Calculated properties

Calculations on Li2CaCoF7 (Ima2) with PBE+U yield a volume of the unit cell (44 atoms) of 534.6 Å³.
Calculations on TaMo₂Se₄S₂ (Cm) with r2SCAN+D3(BJ) yield a unit-cell volume of 360.2 Å³, a number of atoms in the cell of 18 and a volume per atom of 20.01 Å³.
With MACE-MPA-0 (machine-learned potential), we obtain for HfAuZn₂ (Fm3̄m) a unit cell volume (16 atoms) of 265.9 Å³.
Calculations on YCl₃ (C2/m) with r2SCANh yield a unit-cell volume of 513.9 Å³ and a number of atoms in the cell of 16.